When PdSi₄P₄ (space group P1) is calculated with DFT (r2SCAN), the intraband plasma frequency is 0.46 eV, the r.m.s. Fermi speed is 1.98 ×10⁵ m/s, the bulk resistivity × electron mean free path is 499 ×10⁻¹⁶ Ω m², the minimum plasma energy ħω_p is 0.38 eV, the largest intraband plasma frequency is 0.51 eV and the ρλ product along the best axis is 419 ×10⁻¹⁶ Ω m².
When ScMg6Ag (space group P-6m2) is calculated with DFT (r2SCAN), the intraband plasma frequency is 3.45 eV, the r.m.s. Fermi speed is 4.55 ×10⁵ m/s, the bulk resistivity × electron mean free path is 20.9 ×10⁻¹⁶ Ω m², the minimum plasma energy ħω_p is 3.41 eV, the largest intraband plasma frequency is 3.53 eV and the ρλ product along the best axis is 19.8 ×10⁻¹⁶ Ω m².
We ran DFT (r2SCAN) on Zr4InGeC2 (space group P-6m2) and found that its intraband plasma frequency is 3.80 eV, its r.m.s. Fermi speed is 5.34 ×10⁵ m/s, its bulk resistivity × electron mean free path is 18.9 ×10⁻¹⁶ Ω m², its minimum plasma energy ħω_p is 2.70 eV, its largest intraband plasma frequency is 4.25 eV and its ρλ product along the best axis is 15.9 ×10⁻¹⁶ Ω m².
We ran DFT (r2SCAN) on LaPtAl (space group Pbcm) and found that its intraband plasma frequency is 2.85 eV, its r.m.s. Fermi speed is 3.33 ×10⁵ m/s, its bulk resistivity × electron mean free path is 21.8 ×10⁻¹⁶ Ω m², its minimum plasma energy ħω_p is 1.93 eV, its largest intraband plasma frequency is 3.32 eV and its ρλ product along the best axis is 16.0 ×10⁻¹⁶ Ω m².
We ran DFT (r2SCAN) on Mg₄PdZn (space group I422) and found that its intraband plasma frequency is 6.31 eV, its r.m.s. Fermi speed is 8.89 ×10⁵ m/s, its bulk resistivity × electron mean free path is 11.8 ×10⁻¹⁶ Ω m², its minimum plasma energy ħω_p is 5.96 eV, its largest intraband plasma frequency is 6.47 eV and its ρλ product along the best axis is 11.3 ×10⁻¹⁶ Ω m².
When Ba5P5I3 (space group C2/m) is calculated with r²SCAN+rVV10, the intraband plasma frequency is 1.27 eV, the r.m.s. Fermi speed is 3.94 ×10⁵ m/s, the bulk resistivity × electron mean free path is 123 ×10⁻¹⁶ Ω m², the minimum plasma energy ħω_p is 0.06 eV, the largest intraband plasma frequency is 2.08 eV and the ρλ product along the best axis is 45.4 ×10⁻¹⁶ Ω m².
We ran DFT (r2SCAN) on Y₂RuRhAl (space group Imm2) and found that its intraband plasma frequency is 3.89 eV, its r.m.s. Fermi speed is 4.85 ×10⁵ m/s, its bulk resistivity × electron mean free path is 16.6 ×10⁻¹⁶ Ω m², its minimum plasma energy ħω_p is 3.13 eV, its largest intraband plasma frequency is 5.01 eV and its ρλ product along the best axis is 10.5 ×10⁻¹⁶ Ω m².
We ran DFT (r2SCAN) on Sc₂Pt₄GeSi (space group Amm2) and found that its intraband plasma frequency is 3.68 eV, its r.m.s. Fermi speed is 5.57 ×10⁵ m/s, its bulk resistivity × electron mean free path is 21.9 ×10⁻¹⁶ Ω m², its minimum plasma energy ħω_p is 2.68 eV, its largest intraband plasma frequency is 4.96 eV and its ρλ product along the best axis is 12.9 ×10⁻¹⁶ Ω m².
We ran DFT (r2SCAN) on Nd₅Ga₃ (space group I4/mcm) and found that its intraband plasma frequency is 1.79 eV, its r.m.s. Fermi speed is 1.78 ×10⁵ m/s, its bulk resistivity × electron mean free path is 32.1 ×10⁻¹⁶ Ω m², its minimum plasma energy ħω_p is 1.25 eV, its largest intraband plasma frequency is 2.00 eV and its ρλ product along the best axis is 26.4 ×10⁻¹⁶ Ω m².
When Cu₂AuAl (space group Pmmn) is calculated with DFT (r2SCAN), the intraband plasma frequency is 7.36 eV, the r.m.s. Fermi speed is 10.0 ×10⁵ m/s, the bulk resistivity × electron mean free path is 9.64 ×10⁻¹⁶ Ω m², the minimum plasma energy ħω_p is 6.61 eV, the largest intraband plasma frequency is 8.49 eV and the ρλ product along the best axis is 7.61 ×10⁻¹⁶ Ω m².
We ran DFT (r2SCAN) on Sr₂RuIrSi₂ (space group P4̄m2) and found that its intraband plasma frequency is 2.97 eV, its r.m.s. Fermi speed is 4.56 ×10⁵ m/s, its bulk resistivity × electron mean free path is 26.8 ×10⁻¹⁶ Ω m², its minimum plasma energy ħω_p is 2.83 eV, its largest intraband plasma frequency is 3.24 eV and its ρλ product along the best axis is 23.7 ×10⁻¹⁶ Ω m².
When 1T-VS₂ is calculated with r²SCAN+rVV10, the intraband plasma frequency is 0.58 eV, the r.m.s. Fermi speed is 1.72 ×10⁵ m/s, the bulk resistivity × electron mean free path is 340 ×10⁻¹⁶ Ω m², the minimum plasma energy ħω_p is 0.29 eV, the largest intraband plasma frequency is 0.68 eV and the ρλ product along the best axis is 257 ×10⁻¹⁶ Ω m².
When PdPt₁₄Al (space group Amm2) is calculated with DFT (r2SCAN), the intraband plasma frequency is 4.57 eV, the r.m.s. Fermi speed is 2.78 ×10⁵ m/s, the bulk resistivity × electron mean free path is 7.74 ×10⁻¹⁶ Ω m², the minimum plasma energy ħω_p is 2.55 eV, the largest intraband plasma frequency is 5.35 eV and the ρλ product along the best axis is 5.92 ×10⁻¹⁶ Ω m².
We ran DFT (r2SCAN) on Ce₄CO₃ (space group R3̄m) and found that its intraband plasma frequency is 2.62 eV, its r.m.s. Fermi speed is 2.72 ×10⁵ m/s, its bulk resistivity × electron mean free path is 22.0 ×10⁻¹⁶ Ω m², its minimum plasma energy ħω_p is 2.56 eV, its largest intraband plasma frequency is 2.65 eV and its ρλ product along the best axis is 21.0 ×10⁻¹⁶ Ω m².
When InGaSn₅ (space group P4/mmm) is calculated with DFT (r2SCAN), the intraband plasma frequency is 7.43 eV, the r.m.s. Fermi speed is 11.0 ×10⁵ m/s, the bulk resistivity × electron mean free path is 10.5 ×10⁻¹⁶ Ω m², the minimum plasma energy ħω_p is 7.23 eV, the largest intraband plasma frequency is 7.81 eV and the ρλ product along the best axis is 9.47 ×10⁻¹⁶ Ω m².
When Li₅Au₆Sn (space group Immm) is calculated with DFT (r2SCAN), the intraband plasma frequency is 5.51 eV, the r.m.s. Fermi speed is 9.37 ×10⁵ m/s, the bulk resistivity × electron mean free path is 15.7 ×10⁻¹⁶ Ω m², the minimum plasma energy ħω_p is 4.80 eV, the largest intraband plasma frequency is 6.01 eV and the ρλ product along the best axis is 13.6 ×10⁻¹⁶ Ω m².